DFT results

| formula | space group | theory | net spin moment [Bohr magnetons per atom] |
|---|---|---|---|
| Re₃CuLi₂O₁₂ | I422 | r2SCAN | 0.0 |